Task: estimate the r²SCAN result for Al₄NP₃ (space group #115).
Answer: volume of the conventional unit cell 139.0 Å³ and number of formula units Z 1

Q: What does r²SCAN give for SrCa₂(O₂)₃ (space group #139)?
A: The volume of the conventional unit cell is 227.7 Å³, the number of atoms in the cell is 18 and the volume per atom is 12.65 Å³.

Task: estimate the r²SCAN result for K₂BP₂O₈ (space group #122).
Answer: volume of the conventional unit cell 763.4 Å³ and number of atoms in the cell 52

Task: estimate the PET-OMat-S (machine-learned potential) result for Hg5Sn3 (space group P4/mmm).
Answer: volume of the conventional unit cell 210.3 Å³, number of atoms in the cell 8 and volume per atom 26.29 Å³

Task: estimate the r2SCAN+rVV10 result for CsDyZnTe3 (space group Cmcm).
Answer: volume of the conventional unit cell (24 atoms) 849.8 Å³

Task: estimate the GGA-PBEsol result for NpCo2 (space group Fd-3m).
Answer: volume of the conventional unit cell (Z = 8) 312.5 Å³

Task: estimate the r²SCAN result for Zr2V3Os (space group P63/mmc).
Answer: volume of the conventional unit cell 198.5 Å³ and number of formula units Z 2

Q: What does r2SCAN+rVV10 give for C₁₁H₁₅N₃O₅ (space group #2)?
A: The volume of the conventional unit cell is 588.2 Å³ and the number of formula units Z is 2.

Q: What does r2SCAN+rVV10 give for TlBiO₂Br (space group #123)?
A: The volume of the conventional unit cell (10 atoms) is 197.8 Å³.

Task: estimate the MACE-MPA-0+D3(BJ) (machine-learned potential) result for BiSBr (space group P21/m).
Answer: volume of the conventional unit cell (Z = 2) 182.2 Å³

Task: estimate the LDA result for SnSi₃O₈ (space group #143).
Answer: volume of the conventional unit cell 206.2 Å³ and number of atoms in the cell 12

Q: What does LDA give for Ca3Mg2Cu2P4 (space group P-3m1)?
A: The volume of the conventional unit cell is 205.8 Å³ and the number of formula units Z is 1.

Q: What does r²SCAN give for Na₃SF (space group #221)?
A: The volume of the conventional unit cell (5 atoms) is 83.66 Å³.

Q: What does rVV10 give for DyHBr₂ (space group #194)?
A: The volume of the conventional unit cell (8 atoms) is 178.7 Å³.

Q: What does rev-vdW-DF2 give for ZrSnS₂Se₂ (space group #164)?
A: The volume of the conventional unit cell (Z = 2) is 290.8 Å³.

Q: What does r²SCAN give for CoSn (space group #12)?
A: The volume of the conventional unit cell is 257.5 Å³ and the number of atoms in the cell is 16.

Q: What does r²SCAN give for La₂Rh₃PtP₄ (space group #115)?
A: The volume of the conventional unit cell (10 atoms) is 172.0 Å³ and the volume per atom is 17.20 Å³.

Q: What does r²SCAN give for Fe5Pd7 (space group C2/m)?
A: The volume of the conventional unit cell is 335.8 Å³ and the number of atoms in the cell is 24.

Q: What does GGA-PBEsol give for Mg₃ZnSe₂Te₂ (space group #160)?
A: The volume of the conventional unit cell (hexagonal axes) is 679.8 Å³ and the number of formula units Z is 3.

Task: estimate the r2SCAN+rVV10 result for AgCd3InTeSe4 (space group Cm).
Answer: volume of the conventional unit cell (20 atoms) 586.6 Å³

Q: What does HSE give for B27 iron monoboride?
A: The volume of the conventional unit cell is 70.80 Å³ and the number of atoms in the cell is 8.

Task: estimate the PET-OMat-S (machine-learned potential) result for Pd2Ge3Si (space group Aem2).
Answer: volume of the conventional unit cell 417.5 Å³ and number of formula units Z 4

Q: What does GGA-PBEsol give for W₄HfCN₄ (space group #160)?
A: The volume of the conventional unit cell (hexagonal axes) is 310.3 Å³ and the number of formula units Z is 3.

Task: estimate the PET-MAD-S 1.6 (machine-learned potential) result for SnSi3C2Ge2 (space group Pmm2) (remark: doubtful: it relaxed to a cell whose proportions differ from the given one's by over 8%).
Answer: volume of the conventional unit cell 131.1 Å³ and number of atoms in the cell 8

Task: estimate the GGA-PBEsol result for Y₄Li₄Se₃STe₄ (space group #6).
Answer: volume of the conventional unit cell 406.0 Å³ and number of formula units Z 1

Q: What does r2SCAN+rVV10 give for MoP₃S₂ (space group #164)?
A: The volume of the conventional unit cell (Z = 2) is 234.8 Å³.

Task: estimate the HSE12 result for CdAlSbTe (space group #160).
Answer: volume of the conventional unit cell (hexagonal axes) 381.0 Å³ and number of formula units Z 3

Q: What does r2SCAN-L give for NaCl-type uranium antimonide?
A: The volume of the conventional unit cell (Z = 4) is 256.5 Å³ and the volume per atom is 32.06 Å³.

Task: estimate the r2SCAN+SOC result for Au₂PdSn₄ (space group #166).
Answer: volume of the conventional unit cell (hexagonal axes, Z = 3) 480.1 Å³

Q: What does SevenNet-l3i5 (machine-learned potential) give for Hf2CrMn (space group Fm-3m)?
A: The volume of the conventional unit cell (Z = 4) is 265.7 Å³ and the volume per atom is 16.61 Å³.

Task: estimate the r2SCAN+rVV10 result for germania (space group #33).
Answer: volume of the conventional unit cell 176.5 Å³, number of formula units Z 4 and volume per atom 14.71 Å³

Q: What does r²SCAN give for In2AuSn2 (space group P3m1)?
A: The volume of the conventional unit cell is 131.1 Å³, the number of atoms in the cell is 5 and the volume per atom is 26.21 Å³.